Simulation summary

Q: What does r2SCAN give for Ba2Au3SnGe4 (P-4m2, No. 115)?
A: The 5p-projected electron count per Sn site in the occupied bands is 2.6, the tin 5p band centre (filled states only, Fermi level at zero) is -3.98 eV, the 4s-projected electron count per Ge site in the occupied bands is 1.7, the germanium 4s band centre (filled states only, Fermi level at zero) is -8.31 eV, the 4p-projected electron count per Ge site in the occupied bands is 3.1 and the germanium 4p band centre (filled states only, Fermi level at zero) is -3.02 eV.

Q: What does r2SCAN give for IrPd3Al4 (R3, No. 146)?
A: The 5d-projected electron count per Ir site in the occupied bands is 8.2, the iridium 5d band centre (filled states only, Fermi level at zero) is -2.95 eV, the 4d-projected electron count per Pd site in the occupied bands is 9.3, the palladium 4d band centre (filled states only, Fermi level at zero) is -3.80 eV, the 3p-projected electron count per Al site in the occupied bands is 2.1 and the aluminum 3p band centre (filled states only, Fermi level at zero) is -4.09 eV.

Task: estimate the r2SCAN result for La3PtSi3 (C2/m, No. 12).
Answer: 3p-projected electron count per Si site in the occupied bands 2.9 and silicon 3p band centre (filled states only, Fermi level at zero) -2.64 eV

Task: estimate the r2SCAN result for La3Cd2Sb3O14 (R-3m, No. 166).
Answer: 5s-projected electron count per Sb site in the occupied bands 0.7, barycentre of the filled part of the Sb 5s band referenced to the valence band edge Ev -7.88 eV, 5p-projected electron count per Sb site in the occupied bands 1.1, barycentre of the filled part of the Sb 5p band referenced to the valence band edge Ev -4.48 eV, 2p-projected electron count per O site in the occupied bands 5.0 and barycentre of the filled part of the O 2p band referenced to the valence band edge Ev -2.06 eV

Task: estimate the r²SCAN+rVV10 result for Fr2NbNiS4 (Fddd).
Answer: 3d-projected electron count per Ni site in the occupied bands 8.6, barycentre of the filled part of the Ni 3d band referenced to the valence band edge Ev -1.83 eV, 4d-projected electron count per Nb site in the occupied bands 4.0, 3p-projected electron count per S site in the occupied bands 4.7 and barycentre of the filled part of the S 3p band referenced to the valence band edge Ev -3.05 eV

Q: What does r2SCAN give for CaLaPd5Ga2 (P4/mmm, No. 123)?
A: The 5d-projected electron count per La site in the occupied bands is 2.2, the lanthanum 5d band centre (filled states only, Fermi level at zero) is -3.01 eV, the 4f-projected electron count per La site in the occupied bands is 0.2, the lanthanum 4f band centre (filled states only, Fermi level at zero) is -2.80 eV, the 4d-projected electron count per Pd site in the occupied bands is 9.3 and the palladium 4d band centre (filled states only, Fermi level at zero) is -3.15 eV.

Q: What does r2SCAN give for Ba2ZnH6 (Fm-3m, No. 225)?
A: The 5p-projected electron count per Ba site in the occupied bands is 6.0, the barycentre of the filled part of the Ba 5p band referenced to the valence band edge Ev is -12.88 eV, the 3d-projected electron count per Zn site in the occupied bands is 10, the barycentre of the filled part of the Zn 3d band referenced to the valence band edge Ev is -6.44 eV, the 1s-projected electron count per H site in the occupied bands is 1.6 and the barycentre of the filled part of the H 1s band referenced to the valence band edge Ev is -2.77 eV.

Q: What does r2SCAN give for Sc2OsGa (P4/mmm, No. 123)?
A: The 3d-projected electron count per Sc site in the occupied bands is 1.9, the scandium 3d band centre (filled states only, Fermi level at zero) is -2.06 eV, the 5d-projected electron count per Os site in the occupied bands is 7.1, the osmium 5d band centre (filled states only, Fermi level at zero) is -2.13 eV, the 4s-projected electron count per Ga site in the occupied bands is 1.2 and the gallium 4s band centre (filled states only, Fermi level at zero) is -6.52 eV.

Q: What does r2SCAN give for NdSmO2Cl2 (P4mm, No. 99)?
A: The 3p-projected electron count per Cl site in the occupied bands is 5.5 and the barycentre of the filled part of the Cl 3p band referenced to the valence band edge Ev is -1.98 eV.

Task: estimate the r²SCAN+rVV10 result for Sb3NS3 (P63/m, No. 176).
Answer: 3p-projected electron count per S site in the occupied bands 4.6 and barycentre of the filled part of the S 3p band referenced to the valence band edge Ev -2.78 eV

Q: What does r²SCAN+rVV10 give for C14H13NO6 (P-1)?
A: The 2p-projected electron count per N site in the occupied bands is 3.0 and the barycentre of the filled part of the N 2p band referenced to the valence band edge Ev is -6.72 eV.

Q: What does r²SCAN+rVV10 give for K2TeSe3 (P21/c)?
A: The 3p-projected electron count per K site in the occupied bands is 6.0, the barycentre of the filled part of the K 3p band referenced to the valence band edge Ev is -12.74 eV, the 5s-projected electron count per Te site in the occupied bands is 1.8, the barycentre of the filled part of the Te 5s band referenced to the valence band edge Ev is -11.52 eV, the 5p-projected electron count per Te site in the occupied bands is 3.3 and the 4p-projected electron count per Se site in the occupied bands is 4.8.